crystal  symmetry  system  method  remark  result
CsCl-type IrGa  Pm-3m  -  r2SCAN + spin-orbit coupling  The undoped crystal's own electrons and holes change the coefficient by 10 μV/K or more up to 10²¹ per cm³ at 300 K, up to 10²¹ at 600 K and up to 10²¹ at 900 K, and the second set's often at heavier doping and lower temperature too. Those values, of which some even have their sign reversed, hang on the overlap, and on giving electrons and holes the same relaxation time  intrinsic Seebeck coefficient at room temperature 0 uV/K; intrinsic Seebeck coefficient at 600 K -3 uV/K; intrinsic Seebeck coefficient at 900 K -7 uV/K
Ca2Al2Ge3  No. 12  -  r²SCAN  -  average interband ε₂ between 800 and 2500 nm 8.6
TbN(100) grown on AlInN2(100) [wurtzite (11-20)]  -  -  r2SCAN+rVV10  -  work per unit area to separate the interface into two free surfaces 1.37 J/m²; shortest film–substrate distance 2.26 Å; interfacial dipole -0.769 eV
TaC(100) contact on InGaSb2(001) [zincblende (100)]  -  -  r2SCAN+rVV10 with HSE06 band edges  this method failed a lab check: a barrier's change between two metals on one substrate  Φ_Bn 0.155 eV; Φ_Bp -0.0430 eV
CuFeAlO4  No. 20  -  HSE06  -  max abs(m) in Fe atomic spheres 4.01 Bohr magnetons; max abs(m) in Cu atomic spheres 0.76 Bohr magnetons; max abs(m) in O atomic spheres 0.21 Bohr magnetons
Ba3P4(010)/Ba2ZnN2(001) junction  -  -  r2SCAN+rVV10 with HSE06 band edges  -  valence band offset ΔE_v (positive if lower in Ba2ZnN2) -0.676 eV; conduction band offset ΔE_c (positive if lower in Ba2ZnN2) -0.789 eV
Ba3YInS6  R-3c  at 600 K  r2SCAN+rVV10  -  lattice heat conductivity 1.1 W m⁻¹ K⁻¹; lattice thermal conductivity without isotope scattering 1.1 W m⁻¹ K⁻¹; κ_ph with boundary scattering for 100 nm grains 0.92 W m⁻¹ K⁻¹; lattice contribution to the thermal diffusivity 0.71 mm²/s; isochoric heat capacity Cv 1.54 MJ/(m³ K); anharmonic linewidth/frequency (heat-capacity-weighted, %) 5.8
Na3Sr2TaO6  No. 12  -  r²SCAN  -  upper limit of the phonon spectrum 673 1/cm; mean vibrational frequency 287 1/cm; Debye temperature θ_D from the average phonon frequency 550 K; max. phononic bandgap width 59 1/cm; zero-point vibrational energy (ZPVE) 53.3 meV per atom; mass-specific isochoric heat capacity at 298 K 0.479 J g⁻¹ K⁻¹
anticotunnite lithia  -  zinc replacing lithium (Zn_Li), 4c site (0.14, 0.25, 0.58)  DD-RSH-CAM  -  transition level (+1/-1) above E_v 6.67 eV; transition level (+1/-1) below E_c 3.05 eV; double acceptor level (-1/-2) above E_v 6.98 eV; double acceptor level (-1/-2) below E_c 2.74 eV; triple acceptor level (-2/-3) above E_v 7.48 eV; triple acceptor level (-2/-3) below E_c 2.24 eV
LaYAu4  No. 123  -  r²SCAN  -  ρλ product along the least favorable axis 16.0 ×10⁻¹⁶ Ω m²
VNi2Te3  No. 11  neutral vanadium self-interstitial, supercell size: 24 atoms, reference: pure elements  rVV10  -  energy of formation 0.25 eV
YMnCo  Imma  -  r²SCAN  -  magnetic polarization J 0.89 T; spin polarization at the Fermi level -61 %
Ta2Cu  No. 140  -  r2SCAN, for the best-conducting or the mean polarisation  above a zero of ε1 at 1.67 eV that is too damped to count  lowest plasmon energy for the most conductive or the average polarisation 19.89 eV
V2PdN  No. 160  -  OFR2  -  ΔE_f -0.83 eV per atom
ZrMoN  No. 129  -  r²SCAN  -  density 8.27 g cm⁻³; decomposition energy (negative if stable) 27 meV per atom; E_coh 6.65 eV per atom; electronic density of states at the Fermi level N(E_F) 0.39 per eV per atom
Y5Mo2C7  No. 65  -  r²SCAN  -  perceptual lightness L* 71; colour parameter a* -2; CIELAB b* 2; C* (CIELAB color) 3